Calculated properties

Na2GdCl5 (space group Pnma) | r²SCAN | V/N 24 Å^3/atom
InAlB2P4 (space group No. 25), at 2.5 GPa | HSE06 | softest optical mode frequency at q = 0 (negative if unstable) 92.99 1/cm
Ti2NiZn3 (space group No. 191) | r²SCAN | Curie–Weiss θ 122 K
Ag2RuF6 (space group No. 128) | r²SCAN | enthalpy of formation -1.6 eV atom⁻¹